First-principles data

Compound	Space group	Functional	Result
tetragonal Na9 S16 Sb1 W3	No. 81	DFT (r2SCAN)	conventional cell volume 750.5 Å³; number of atoms in the cell 29
Ti2Co3NiAl6	I4mm	PET-OMAD-S (machine-learned potential)	unit-cell volume (24 atoms) 307.2 Å³
monoclinic Ac4 I2 N2 Se1 Te1	No. 8	DFT (r2SCAN)	cell volume (20 atoms) 673.1 Å³; volume per atom 33.66 Å³
monoclinic S2 Se2 Sr5 Te1	No. 8	DFT (r2SCAN)	conventional cell volume 618.6 Å³; number of atoms in the cell 20